Simulation summary

Within PET-MAD-S 1.6 (machine-learned potential), Pt5Pd (space group Cmmm) (+4.5% shear strain between [001] and [100]) is found to have a ΔE vs. the undeformed cell of 3.857 meV atom⁻¹ and a shear stress component of 2.070 GPa.
MnFeB2 (space group Amm2) was studied in DFT-PBEsol, where its intrinsic resistivity at 300 K equals 22.0 μΩ·cm.
Within r2SCAN+SOC, n-type conduction in ordered Sc0.25Ga0.75N (space group Cm, #8) is found to have a peak thermoelectric power factor per relaxation time at 300 K of 1.9 ×10¹⁰ W/(m K² s), a peak thermoelectric power factor per relaxation time at 600 K of 5.3 ×10¹⁰ W/(m K² s) and a peak thermoelectric power factor per relaxation time at 900 K of 9.5 ×10¹⁰ W/(m K² s).
1T-VCl2 was studied in r2SCAN+U+rVV10, where its density-of-states mass of conduction electrons equals 14 mₑ, its conduction-band effective DOS at 300 K equals 1.3e+21 cm⁻³, its spacing of the two lowest conduction bands in the spin channel of the CBM equals 0.00 eV, its hole effective mass equals 12 mₑ, its hole DOS effective mass equals 17 mₑ and its effective valence band density of states (300 K) equals 1.8e+21 cm⁻³.
Within DFT (r2SCAN), EuMgPd (space group Pnma, #62) is found to have an average atomic basin volume of europium from Bader analysis of 22.1 Å3, an average atomic basin volume of magnesium from Bader analysis of 9.2 Å3 and an average atomic basin volume of palladium from Bader analysis of 39.0 Å3.
Sr6Co3FeO12 (space group C2, #5) was studied in r2SCAN+U (remark: elastically unstable), where its 44 component of the elastic stiffness tensor in Voigt notation equals 46.5 GPa, its 55 component of the elastic stiffness tensor in Voigt notation equals 84.3 GPa, its 66 component of the elastic stiffness tensor in Voigt notation equals 15.3 GPa, its 15 component of the elastic stiffness tensor in Voigt notation equals 16.2 GPa, its 25 component of the elastic stiffness tensor in Voigt notation equals -17.0 GPa and its 35 component of the elastic stiffness tensor in Voigt notation equals -2.6 GPa.
Within r2SCAN+U+rVV10, Rb2AgCuBr4Cl2 (space group I4/mmm, #139) is found to have an imaginary part of the interband dielectric function at 3 eV of 0.35 and an imaginary part of the interband dielectric function at 5 eV of 0.81.
Within r2SCAN with HSE06 band edges, a F(S) center in olivine-type Mg2GeS4 (defect on 8d at 0.17, 0.52, 0.25, under the growth conditions where it forms most easily) (remark: further charges may be stable) is found to have a formation energy for E_F in the middle of the band gap of 1.70 eV.